DFT results

When chlorine at an interstitial site (Cl_i) in hexagonal CoCN2 (P63/mmc) is calculated with r²SCAN, the partial atomic volume of a single added Cl atom is 33.4 Å3 and the change in total magnetization of the cell upon insertion of one Cl atom is 1 μB.